DFT results

1. CrSc₅ (No. 65): PBEsol (remark: not the ground state) aggregate compressional wave velocity VP 5.485 km/s, transverse acoustic velocity vT in polycrystalline form 3.074 km/s, Debye temperature (elastic) 366.1 K